Ru-Ni-Cu-Al compound Ru6NiCu2Al5 (P4mm), Fe incorporated on the Ru sublattice (Fe_Ru) (site 3 of 6), Fe doping level: 16.7% by PBEsol+SOC => density of states N(E) averaged over approximately E_F ± 0.4 eV 0.965 states/eV per atom, total magnetization of the cell 1.977 Bohr magnetons, max. atomic spin moment m_s 1.590 Bohr magnetons, magnitude of the largest atomic orbital magnetic moment 0.059 Bohr magnetons
tantalum vanadium selenide Ta3VSe8 (R-3m) by r²SCAN+rVV10 => average Bader charge of Ta 1.79 e, average Bader charge of V 1.32 e, average Bader charge of Se -0.84 e
TlBa2YCu2O7 (P4/mmm) by r2SCAN => bulk modulus B 111 GPa
Sr2AgN (R-3m) by r²SCAN+rVV10 => shortest Sr–N distance 2.60 Å, shortest Sr–Ag distance 3.33 Å